Calculated properties

We ran r2SCAN on La2MgIr2 (Immm) and found that its states at the Fermi level is 0.63 per eV per atom.

We ran r2SCAN shifted to the HSE06 gap on BaScReO6 (P312) and found that its refractive index at long wavelengths is 2.09, its electronic permittivity is 4.37, its refractive index at 589 nm is 2.18, its birefringence at long wavelengths is 0.046, its birefringence at 589 nm is 0.053 and its Abbe number is 17.

We ran PBEsol+SOC on Co2Al2SiGe (Imma) and found that its density of states within about 0.4 eV of the Fermi level is 0.470 states/eV per atom, its largest spin moment on one atom is 0.435 μB and its largest orbital moment on one atom, in size is 0.004 μB.

When Sc3Cu2Ga (P-3m1) is calculated with r2SCAN, the states at the Fermi level is 0.68 per eV per atom.

We ran r2SCAN on Sr2MgPd4Zn3 (P-4m2) and found that its quadrupole coupling size (Mg) is 2.44 MHz and its highest NQR line (Mg) is 0.731 MHz.

When BaRh2Ge2 (I4/mmm) is calculated with r2SCAN, the volume is 21.4 Å³ per atom.

When NiAg2 (I4/mmm) is calculated with HSE06, the elastic constant C13 is 109.5 GPa, the elastic constant C33 is 120.0 GPa, the elastic constant C44 is 63.70 GPa, the Poisson's ratio (Hill average) is 0.381, the longitudinal speed of sound in a polycrystal is 3.893 km/s and the transverse speed of sound in a polycrystal is 1.706 km/s.

We ran r2SCAN on AgSbS (C2/m) (at 4.5 GPa) and found that its longest distance from Sb to its first shell of neighbours is 2.489 Å and its change in volume is -11.08 %.

We ran r2SCAN on Ca2RhPt3 (R-3m) and found that its shear modulus is 70.3 GPa, its Young's modulus is 182 GPa, its Poisson ratio is 0.29, its density is 11.6 g/cm³, its hydrostatic bulk modulus is 148 GPa and its universal anisotropy index is 0.25.

When Zr5InSb3 (P63/mcm) is calculated with r2SCAN, the unscreened plasma energy of free electrons is 2.32 eV, the least unscreened plasma energy over polarisations is 2.27 eV, the lowest plasmon is 16.76 eV, the plasmonic quality −ε1/ε2 at 633 nm is 0.07, the sunlight absorbed by an opaque piece is 44 % and the daylight through a 10 nm film is 27 %.

We ran LDA on Mg2Ge (P-62m) and found that its density of states within about 0.2 eV of the Fermi level is 0.235 states/eV per atom.

When Ge incorporated on the La sublattice complexed with an O interstitial in hexagonal La2O3 is calculated with r2SCAN (remark: the host may rearrange around O_i(+2)), the binding energy (positive if they attract) (Ge_La(+1) + O_i(+2) → Ge_La–O_i(+3)) is 0.12 eV.

When AgRu(PO4)2 (C2/m) (at 600 K) is calculated with r2SCAN, the median free path (heat carriers) is 2.0 nm, the median speed (heat carriers) is 2.6 km/s and the median lifetime (heat carriers) is 0.73 ps.

When In4Al2Sb3As3 (P-4m2) (+1.2% (001) biaxial strain) is calculated with PBEsol, the calculated band gap is 0.00 eV.

When a (0 1 0) slab of TlSb3S5 (P2_1/c) is calculated with r2SCAN+rVV10, the surface energy is 0.33 J/m².

We ran PBEsol on Ba2AsI (R3m) and found that its calculated smallest direct gap is 1.240 eV.

We ran r2SCAN+rVV10 on C18H10BrFNNiS10 (P1) and found that its gap slope with pressure is -34.6 meV/GPa, its calculated gap slope with log volume is 0.39 eV, its calculated least direct gap slope with log volume is 0.29 eV and its hydrostatic bulk modulus is 11.2 GPa.

We ran HSE06 on Nb(S2)(P2S6) (Cmce) and found that its calculated band gap is 2.25 eV.

When Ti6PdGe (Pm-3) is calculated with r2SCAN, the permittivity at 633 nm (ε1) is -12 and the permittivity at 633 nm (ε2) is 17.

When a-Al0.54Ba0.25Si0.16Sr0.05O1.187N0.162 is calculated with r2SCAN+rVV10 (remark: a learned potential made the glass), the mean Born charge (Al) is 2.50 e, the mean Born charge (Ba) is 2.63 e, the mean Born charge (N) is -2.15 e, the mean Born charge (O) is -1.90 e, the mean Born charge (Si) is 2.96 e and the mean Born charge (Sr) is 2.42 e.

We ran r2SCAN+rVV10 with HSE06 band edges on the MoO3(100)/La2Zr2O7(110) heterointerface and found that its valence offset (film less substrate) is -1.87 eV and its conduction offset (film less substrate) is -4.21 eV.

We ran r2SCAN on VNi15Cu4 (P4/mmm) and found that its field gradient Vzz (V) is -0.18 ×10²¹ V/m², its field gradient's asymmetry (V) is 0.00, its quadrupole coupling size (V) is 0.226 MHz and its highest NQR line (V) is 0.048 MHz.

We ran Boltzmann equation in r2SCAN+U, with Li's mass set to 1 on LiNiSnO4 (Imma) (temperature: 300, grain: 20, mass of: Li, mass: 1.0) and found that its mean width of the phonons, as a share of their frequency, at 300 K by the Boltzmann equation in r2SCAN+U, with one element's mass changed is 1.45 %, its share of the lattice thermal conductivity that is tunnelling between modes at 300 K by the Boltzmann equation in r2SCAN+U, with one element's mass changed is 2.00 %, its share of the heat-carrying phonons' scattering that is by four-phonon collisions at 300 K by the Boltzmann equation in r2SCAN+U, with one element's mass changed is 3.7 % and its free path beyond which half of the heat is carried at 300 K by the Boltzmann equation in r2SCAN+U, with one element's mass changed is 56.8 nm.

When glassy Si18.8P10.3K5.1O65.8 is calculated with r2SCAN+rVV10 (remark: a learned potential made the glass; the cells have voids), the Cahill-Pohl minimum thermal conductivity at 300 K is 0.85 W/(m K), the Cahill-Pohl minimum thermal conductivity at high temperature is 0.94 W/(m K), the longitudinal speed of sound is 4.70 km/s and the transverse speed of sound is 2.78 km/s.